First-principles data

wurtzite MgSe [P63mc] was studied in PET-OMAD-S (machine-learned potential), where its lowest optical phonon frequency at Γ (imaginary shown as negative) equals 41.89 cm-1. Within LDA, infinite-layer CaCuO2 is found to have a lowest optical phonon frequency at Γ (imaginary shown as negative) of 120.7 cm-1. Within PET-OMat-S (machine-learned potential), the Ta-Nb compound TaNb3 [P4/mmm] is found to have a lowest optical phonon frequency at Γ (imaginary shown as negative) of 89.80 cm-1. the scandium gallium aluminum nitride ScGaAl2N4 [P-42m] (+1.2% biaxial strain in the (001) plane) was studied in MACE-MPA-0 (machine-learned potential), where its lowest optical phonon frequency at Γ (imaginary shown as negative) equals 191.3 cm-1. Within PET-MAD-S 1.6 (machine-learned potential), SiGe [Pmma] (-1.2% biaxial strain in the (100) plane) is found to have a lowest optical phonon frequency at Γ (imaginary shown as negative) of 109.2 cm-1. Within r2SCAN, niobium phosphide [P-6m2] is found to have a lowest optical phonon frequency at Γ (imaginary shown as negative) of 312.5 cm-1. CuAu-ordered GaAlN2 [P-4m2] was studied in PET-OMat-S (machine-learned potential), where its lowest optical phonon frequency at Γ (imaginary shown as negative) equals 250.8 cm-1, its Tr(κ_L)/3 at 300 K equals 124.4 W/mK, its in-plane (⊥ c) lattice thermal conductivity at 300 K equals 138.8 W/mK, its κ_ph ∥ c at 300 K equals 95.50 W/mK and its mean κ_lat of the monoisotopic crystal at T = 300 K equals 132.5 W/mK. the Nb-Ru-Rh-Cu compound NbRuRhCu [P4mm] was studied in PET-OMat-S (machine-learned potential), where its lowest optical phonon frequency at Γ (imaginary shown as negative) equals 101.6 cm-1. Within PET-OMAD-S (machine-learned potential), the molybdenum titanium nitride MoTi2N3 [I4/mmm] is found to have a lowest optical phonon frequency at Γ (imaginary shown as negative) of -34.09 cm-1. Within LDA, hcp magnesium [P63/mmc] (at 2 GPa) is found to have a lowest optical phonon frequency at Γ (imaginary shown as negative) of 139.4 cm-1. CaF2-type nickel disilicide was studied in PBE, where its lowest optical phonon frequency at Γ (imaginary shown as negative) equals 296.6 cm-1. osbornite (titanium nitride) (+2.4% uniaxial strain along [111]) was studied in PET-OMAD-S (machine-learned potential), where its lowest optical phonon frequency at Γ (imaginary shown as negative) equals 511.9 cm-1. AlB2N2P [P3m1] (-1.5% biaxial strain in the (0001) plane) was studied in PBEsol, where its lowest optical phonon frequency at Γ (imaginary shown as negative) equals 163.8 cm-1. Within PET-OMat-S (machine-learned potential), the lithium platinum chloride Li2PtCl6 [Fm-3m] is found to have a lowest optical phonon frequency at Γ (imaginary shown as negative) of -188.5 cm-1. Within PBEsol, AlB2-type TiB2 [P6/mmm] (+1.2% uniaxial strain along [1-100]) is found to have a lowest optical phonon frequency at Γ (imaginary shown as negative) of 513.9 cm-1, an electron-phonon coupling constant λ of 0.112 and a conduction-electron mean free path at 300 K of 41.34 nm. Within PET-MAD-S 1.6 (machine-learned potential), α-diplatinum silicide (-3% biaxial strain in the (001) plane) is found to have a lowest optical phonon frequency at Γ (imaginary shown as negative) of 116.4 cm-1.